Calculated properties

With PET-OMAD-S (machine-learned potential), we obtain for Cd₃Hg₂Se₅ (space group Imm2, No. 44) a cell volume V of 568.1 Å³ and a number of formula units Z of 2. With PBEsol, we obtain for brownmillerite Sr2In2O5 (space group Ima2) a volume of the unit cell (Z = 4) of 558.0 Å³. With optB88-vdW, we obtain for C₈H₆N₂O₂Se₄ (space group P1̄, No. 2) a volume of the unit cell of 281.2 Å³ and a number of formula units Z of 1. Calculations on MoFeSi2 (space group P21) with r2SCAN yield a unit cell volume of 104.2 Å³ and a number of atoms in the cell of 8. With HSE06, we obtain for LaVSe₄ (space group I4₁/a, No. 88) a cell volume V (24 atoms) of 648.3 Å³. Calculations on CaZrSb (space group P4/nmm) with PET-OMAD-S (machine-learned potential) yield a volume of the conventional unit cell (6 atoms) of 154.2 Å³. Calculations on Heusler Rh2MnGe (space group Fm-3m) with LAK yield a unit-cell volume of 230.6 Å³, a number of atoms in the cell of 16 and a volume per atom of 14.41 Å³. With HSEsol, we obtain for Pd₃Cu₅ (space group Cmmm, No. 65) a volume of the conventional unit cell of 203.3 Å³ and a number of formula units Z of 2. Calculations on PbGaF₇ (space group Imma, No. 74) with r2SCAN yield a volume of the conventional unit cell (Z = 4) of 567.7 Å³ and a volume per atom of 15.77 Å³. With r2SCAN+rVV10, we obtain for Zn(OH)₂ (space group Pna2₁, No. 33) a cell volume V of 167.6 Å³, a number of formula units Z of 4 and a volume per atom of 8.380 Å³. With r2SCAN+rVV10, we obtain for CdHfN₂ (space group R3̄m, No. 166) a cell volume V (hexagonal axes) of 150.6 Å³, a number of formula units Z of 3 and a volume per atom of 12.55 Å³. Calculations on Hg₃I (space group Cmmm, No. 65) with r2SCAN+rVV10 yield a unit cell volume of 247.1 Å³ and a number of formula units Z of 2. Calculations on TaNbN₂ (space group Pmm2, No. 25) with PBEsol yield a unit cell volume of 42.61 Å³ and a number of formula units Z of 1. Calculations on Ti₇Nb₃MoB₁₂C₅ (space group R3m, No. 160) with r2SCAN yield a unit cell volume (hexagonal axes, Z = 3) of 784.6 Å³. With HSE06, we obtain for IrCuN₄ (space group Cmmm, No. 65) a volume of the conventional unit cell (Z = 2) of 120.7 Å³. Calculations on Zr₃ScAu₄ (space group I4mm, No. 107) with MACE-MPA-0 (machine-learned potential) yield a volume of the unit cell (Z = 2) of 319.2 Å³. With r2SCAN+rVV10, we obtain for AuSbCl₆ (space group P1̄, No. 2) a unit cell volume of 214.5 Å³ and a number of atoms in the cell of 8. Calculations on rhombohedral Sb with r2SCAN yield a volume of the unit cell (hexagonal axes, 6 atoms) of 189.5 Å³. With PBE0, we obtain for Ca₂Ta₂O₇ (space group Fd3̄m, No. 227) a unit cell volume of 1135 Å³, a number of formula units Z of 8 and a volume per atom of 12.90 Å³. With r2SCAN, we obtain for BeMoO₄ (space group P4̄3m, No. 215) a unit-cell volume of 62.10 Å³, a number of atoms in the cell of 6 and a volume per atom of 10.35 Å³. With r2SCAN, we obtain for KNaNi₂F₆ (space group Pmc2₁, No. 26) a cell volume (20 atoms) of 243.4 Å³. With r2SCAN+rVV10, we obtain for BaAgInSn2 (space group I4mm) a unit-cell volume (Z = 2) of 281.7 Å³. With optB88-vdW, we obtain for MgTe (space group P4₂/mnm, No. 136) a unit cell volume (8 atoms) of 282.9 Å³. With AM05, we obtain for RbKZnSe (space group F-43m) a volume of the conventional unit cell of 491.9 Å³ and a number of atoms in the cell of 16.